Simulation summary

* RbSb2PO12S2 (P-1), hole transport: r2SCAN + spin-orbit coupling Seebeck coefficient S at T = 900 K and doping concentration 1e+18 cm⁻³ 778 μV/K, Seebeck coefficient S at T = 900 K and doping concentration 1e+19 cm⁻³ 579 μV/K, Seebeck coefficient S at T = 900 K and doping concentration 1e+20 cm⁻³ 381 μV/K, Seebeck coefficient S at T = 900 K and doping concentration 1e+21 cm⁻³ 182 μV/K
* Ca6Se5S (C2/m), electrons in the conduction band: r2SCAN + spin-orbit coupling Seebeck coefficient S at T = 900 K and doping concentration 1e+18 cm⁻³ -638 μV/K, Seebeck coefficient S at T = 900 K and doping concentration 1e+19 cm⁻³ -440 μV/K, Seebeck coefficient S at T = 900 K and doping concentration 1e+20 cm⁻³ -246 μV/K, Seebeck coefficient S at T = 900 K and doping concentration 1e+21 cm⁻³ -84 μV/K
* Be2Na4K2O5 (P42/mnm), hole transport: HSE06 + spin-orbit coupling (remark: The holes are so heavy that they may hop rather than move in bands, which the calculation assumes) Seebeck coefficient S at T = 900 K and doping concentration 1e+18 cm⁻³ 827 μV/K, Seebeck coefficient S at T = 900 K and doping concentration 1e+19 cm⁻³ 629 μV/K, Seebeck coefficient S at T = 900 K and doping concentration 1e+20 cm⁻³ 430 μV/K, Seebeck coefficient S at T = 900 K and doping concentration 1e+21 cm⁻³ 227 μV/K
* calcite-type ScBO3 (R-3c), holes: r2SCAN + spin-orbit coupling Seebeck coefficient S at T = 900 K and doping concentration 1e+18 cm⁻³ 890 μV/K, Seebeck coefficient S at T = 900 K and doping concentration 1e+19 cm⁻³ 692 μV/K, Seebeck coefficient S at T = 900 K and doping concentration 1e+20 cm⁻³ 493 μV/K, Seebeck coefficient S at T = 900 K and doping concentration 1e+21 cm⁻³ 296 μV/K